Within PBEsol+DMFT, IrMn [P4/mmm] (+2.4% shear strain between [110] and [001]) is found to have an electronic heat capacity coefficient γ of 22.06 mJ/(mol K²).

Within DFT-r2SCAN, Ag3F7Pd [Cm] is found to have a vibrational entropy (50 K) of 58 J/(mol K), a vibrational entropy (100 K) of 140 J/(mol K), a vibrational entropy (200 K) of 267 J/(mol K), a vibrational entropy (298 K) of 360 J/(mol K), a vibrational entropy (600 K) of 538 J/(mol K) and a vibrational entropy (1000 K) of 675 J/(mol K).